Calculated properties

- Ge2Si2C (space group Imm2), -2.4% (100) biaxial strain: r2SCAN atomic volume 16.4 Å³ per atom
- OsBaCs2O6 (space group Fm-3m): r2SCAN atomic volume 18.3 Å³ per atom